hexagonal NiAl3 (space group #187), on the lattice of AgAl3
functional: PBEsol
remark: doubtful
density of states within about 0.2 eV of the Fermi level: 0.594 states/eV per atom
mean Fermi velocity: 5.687 10⁵ m/s

cubic BaF2 (space group Fm-3m)
functional: PET-OMAD-S (machine-learned potential)
mean lattice thermal conductivity at 300 K: 5.389 W/(m K)
mean lattice thermal conductivity at 300 K with a single isotope of each element: 5.399 W/(m K)
expt.: thermal conductivity 0.12 W/(cm K) (fluorite, single crystal, 273 K)

tetragonal KLaCo2O5 (space group #123)
functional: r²SCAN+U
density: 5.33 g/cm³
energy above competing phases: 73 meV/atom

tetragonal NbIrCo2 (space group #123)
functional: PBEsol
elastic Debye temperature: 494.8 K